DFT results

We ran r2SCAN+rVV10 with HSE06 band edges on O on Cl's site in Tb2SiCl2 in P-3m1 (in the growth that favours it most) and found that its defect formation energy at the valence band maximum (q = 0) is 2.26 eV and its defect formation energy at the valence band maximum (q = -1) is 2.29 eV. We ran r2SCAN meta-GGA on MnNbTi in Imma and found that its magnetic moment per atom is 0.19 μB per atom. When the Nb_W defect in rubidium lanthanum tungstate in C2/m (site 4h at 0 0.34 0.5) is calculated with r2SCAN with HSE06 band edges, the emission FWHM at 300 K for electron capture in charge state 0 is 0.67 eV. We ran r2SCAN meta-GGA on Al3ZnLa in I4mm and found that its N(EF) is 0.27 per eV per atom. We ran r2SCAN+rVV10 on Sn2HgCaP4 in I-4 and found that its maximum directional lattice thermal conductivity at 300 K from the Boltzmann transport equation with r2SCAN is 0.92 W m-1 K-1. We ran DFT-LDA on YSc5AlN7 in R3m (remark: doubtful: it includes the strain energy of another functional's geometry) and found that its formation energy per atom is -2.18 eV per atom. We ran r2SCAN meta-GGA on Ni3Fe4Pt in C2 and found that its calculated density is 10.31 g/cm^3, its mean nearest-neighbor separation is 2.467 Å, its lattice parameter a is 5.101 Å, its b-axis lattice constant is 10.19 Å, its unit-cell parameter c is 4.460 Å and its cell angle beta (conventional cell) is 124.3 deg. When RuBa3O6 in P2_1/c is calculated with r2SCAN meta-GGA, the formation energy per atom is -2.26 eV per atom. When Au8Ag2Ta in Immm is calculated with r2SCAN meta-GGA, the ρλ figure of merit along the worst transport axis is 27.7 ×10⁻¹⁶ Ω m². When CuNiCo2 in P2_1/m (-3% uniaxial strain along [100]) is calculated with DFT (PBEsol), the magnetic moment per atom is 0.93 μB per atom. We ran r2SCAN meta-GGA on Li2TeS3 in P2_1/c and found that its hole effective mass at 2 degrees from the crystallographic a direction is 0.38 m₀, its mh* along b is 0.70 m₀ and its hole mass 2° off the ab-plane normal is 0.79 m₀. We ran r2SCAN with the coupling to phonons on La4P3Br in Cmmm and found that its electronic heat capacity coefficient γel (r2SCAN functional) is 9.41 mJ/(mol K²). We ran r2SCAN meta-GGA on Ca5B3O9F in Cm and found that its calculated energy band gap is 4.91 eV. We ran r2SCAN meta-GGA on an excess electron self-trapped as a small polaron in half-Heusler NiScSb (remark: no self-trapped carrier was found) and found that its self-trapping energy EST is 0.00 eV. We ran HSE06 hybrid DFT on Lu2B4O9 in P-1 and found that its calculated energy band gap is 7.70 eV. When the Mo_Ta defect (3-fold site) in AlTa3C2 MAX phase (1 in 24) is calculated with HSE06 hybrid DFT, the electronic density of states near the Fermi level (within about 0.4 eV) is 0.155 states/eV per atom. When Al6Ag4Sr in P-6m2 is calculated with r2SCAN meta-GGA, the formation energy per atom is -0.16 eV per atom. When C5H11F3N2 in P-1 is calculated with r2SCAN+rVV10, the shear modulus is 5.1 GPa, the modulus of elasticity is 13.6 GPa, the Poisson's ratio is 0.35, the calculated density is 1.50 g/cm^3, the bulk modulus under hydrostatic loading is 14.6 GPa and the A^U is 2.8. We ran vdW-DF3-opt2 on AlBa3O5 in I4/mcm and found that its electronic density of states near the Fermi level (within about 0.4 eV) is 0.837 states/eV per atom. We ran r2SCAN meta-GGA on RuRhPt2 in R3m and found that its average volume of ruthenium atoms by Bader partitioning is 13.3 Å3, its average volume of rhodium atoms by Bader partitioning is 13.6 Å3 and its average volume of platinum atoms by Bader partitioning is 15.5 Å3. We ran r2SCAN meta-GGA on substitutional Se on Ge or Si sites at the Si0.75Ge0.25/Si(001) interface (0.84×10¹⁴ per cm²) (remark: the alloy is an ordered stand-in) and found that its energy of segregation from the silicon interior to the interface is -0.07 eV and its bulk-to-interface segregation energy ΔE_seg (Si0.75Ge0.25 bulk reference) is 0.02 eV. When SrMgAu2In2 in P-3m1 is calculated with HSE06 hybrid DFT, the lowest ω_opt(Γ) (< 0 if imaginary) is 43.91 cm^-1. We ran r2SCAN shifted to the HSE06 gap on WCu2O5 in C2/m and found that its direct-transition absorption onset at α = 1 × 10⁴ cm⁻¹ is 3.39 eV, its calculated E_onset − Eg is 0.08 eV, its direct-transition absorption onset at α = 10 × 10⁴ cm⁻¹ is 3.51 eV, its direct optical absorption coefficient α at λ = 589 nm is 0.00 per μm and its ideal solar cell efficiency for a 0.5 μm thick absorber with direct absorption only is 1.7 %. When HfTh2Ca3P6 in C2/m is calculated with r2SCAN shifted to the HSE06 gap, the long-wavelength refractive index is 3.52, the electronic dielectric constant is 12.4, the index of refraction n for 589 nm light is 3.70, the optical birefringence (λ → ∞) is 0.312, the optical anisotropy Δn (589 nm) is 0.545 and the direct-transition absorption onset at α = 1 × 10⁴ cm⁻¹ is 1.12 eV. When Cu2LuLa3O8 in P4mm is calculated with r2SCAN meta-GGA, the Néel temperature TN is 147 K, the mean-field transition temperature TMF is 352 K, the Curie–Weiss θ is -321 K, the energy width of the spin-wave spectrum is 498 meV and the maximum spin wave speed c_max is 130 km s⁻¹. We ran r2SCAN+rVV10 on Fm-3m KCl(100) on F-43m ZnTe(110), fit 2 and found that its work of interfacial separation is 0.167 J/m2, its shortest distance across the interface is 2.46 Å and its interfacial dipole shift is -1.16 eV. We ran r2SCAN meta-GGA on Al2InAg6 in C2/c and found that its Vzz(In) is 3.07 ×10²¹ V/m², its asymmetry parameter of the electric field gradient at In is 0.46, its absolute value of the nuclear quadrupole coupling constant of indium is 57.4 MHz, its highest nuclear quadrupole resonance frequency of indium is 9.39 MHz, its Vzz(Al) is 0.48 ×10²¹ V/m² and its asymmetry parameter of the electric field gradient at Al is 0.64. When PbIn5Sb3Te in P1 is calculated with Boltzmann equation in r2SCAN+rVV10 (remark: without scattering by electrons; metallic, and in good metals electrons carry most of the heat; the lattice part leaves out scattering by electrons, so may be too high), the ratio of κL in the most conductive direction to that in the least conductive at 300 K (Boltzmann transport, r²SCAN) is 1.06, the lattice contribution to the thermal conductivity along the least conducting axis at 300 K, calculated by solving the BTE with the r²SCAN functional is 2.93 W m-1 K-1 and the direction-averaged lattice contribution to the thermal conductivity at 300 K from Boltzmann transport theory at the r2SCAN level is 3.01 W m-1 K-1. When C8H10N2Se6 in P1 is calculated with rVV10, the formation energy per atom is 0.15 eV per atom. When MoSc6As2 in P-62m is calculated with OFR2, the electronic density of states near the Fermi level (within about 0.2 eV) is 0.614 states/eV per atom. We ran r2SCAN+rVV10 with HSE06 band edges on a HfPdSn(110)/ZnTe(110) heterostructure and found that its barrier height for holes going from HfPdSn to ZnTe is 1.19 eV and its barrier height for electrons going from ZnTe to HfPdSn is -0.266 eV. When Y4Ni2Ge4Bi in C2/m is calculated with r2SCAN meta-GGA, the mean ε2 over 800–2500 nm (interband only, no Drude term) is 38.